Simulation summary

crystal; space group; functional; remark; result; measured
La4CoGa; C2/c; r²SCAN; -; mass per unit volume 6.45 g/cc; -
a-Fe75B18Ta7; -; r²SCAN; a learned potential made the glass; dens. 8.46 g/cc; -
amorphous Ti53Si47 oxide; -; r2SCAN+rVV10; a learned potential made the glass; "mass density ρm 2.920 g/cc; Young modulus 78.736 GPa; cation coordination number (mean) 4.564; average nearest-neighbor bond length 1.772 angstrom; formation energy relative to the pure elements -3.109 eV per atom"; -
InMo3N5; P-1; r²SCAN; -; "mass per unit volume 7.10 g/cc; E_compound − E_competing phases 61 meV/atom; crystal binding energy relative to isolated atoms 5.20 eV per atom; density of states at the Fermi energy 0.19 per eV per atom"; -
non-crystalline Zr16.67Ti16.67O66.67; -; r2SCAN+rVV10; a learned potential made the glass; dens. 4.77 g/cc; -
amorphous Hf53Al47 oxynitride with 20% N; -; r2SCAN+rVV10; a learned potential made the glass; dens. 7.21 g/cc; -
cubic perovskite barium manganite; -; r2SCAN+U; -; mass per unit volume 6.69 g/cc; BaMnO3 (β, hexagonal, P63/mmc): density 6.07 g/cm³ (pycnometry)
ZnMoS4; I-4; r²SCAN; -; "mass per unit volume 3.24 g/cc; E_compound − E_competing phases 283 meV/atom; crystal binding energy relative to isolated atoms 3.69 eV per atom"; -
amorphous In20Te80; -; r2SCAN+rVV10; a learned potential made the glass; "mass density ρm 5.731 g/cc; mean coordination number ⟨r⟩ 2.87; average nearest-neighbor bond length 2.859 angstrom; formation energy relative to the pure elements -0.104 eV per atom"; -
MgBiSeS; R3m; r²SCAN; -; "mass per unit volume 6.214 g/cc; average nearest-neighbour interatomic distance 2.710 angstrom; lattice parameter along the a axis 3.805 angstrom; c-axis lattice parameter 22.02 angstrom; mean Mg-site bond distance (CN = 6) 2.670 angstrom"; -
non-crystalline 68.6SiO2–14.2Al2O3–13SrO–4.1B2O3 (mol%); -; r2SCAN+rVV10; a learned potential made the glass; "mass density ρm 2.615 g/cc; Young modulus 65.438 GPa; cation coordination number (mean) 4.280; average nearest-neighbor bond length 1.827 angstrom; formation energy relative to the pure elements -3.045 eV per atom"; -
CdMg3O4; R3m; r²SCAN; -; "mass per unit volume 4.016 g/cc; average nearest-neighbour interatomic distance 1.989 angstrom; lattice parameter along the a axis 3.291 angstrom; c-axis lattice parameter 32.98 angstrom; mean Mg-site bond distance (CN = 4) 1.993 angstrom"; -
Ru2Ir; Cmcm; r2SCAN+rVV10; -; "mass per unit volume 16.04 g/cc; E_compound − E_competing phases -2 meV/atom; crystal binding energy relative to isolated atoms 7.05 eV per atom; density of states at the Fermi energy 0.77 per eV per atom"; -
Sb2GaPAs2; Imm2; GGA-PBEsol; -; "mass per unit volume 5.609 g/cc; average nearest-neighbour interatomic distance 2.495 angstrom; lattice parameter along the a axis 3.962 angstrom; cell parameter along the b axis 16.12 angstrom; c-axis lattice parameter 4.581 angstrom; mean Sb-site bond distance (CN = 4) 2.793 angstrom"; -
Hf6MnSb2; P-62m; r²SCAN; -; "mass per unit volume 12.10 g/cc; crystal binding energy relative to isolated atoms 5.60 eV per atom; density of states at the Fermi energy 0.413 per eV per atom"; -
o-diphosphorus pentoxide; -; r2SCAN+rVV10; -; "mass per unit volume 2.74 g/cc; E_compound − E_competing phases 14 meV/atom; crystal binding energy relative to isolated atoms 5.20 eV per atom"; "density 2.72 g/cm³ (O-form, orthorhombic); P2O5 (phase not stated): cohesive energy 3385.8 kJ/mol (atomization enthalpy from thermochemical formation enthalpies)"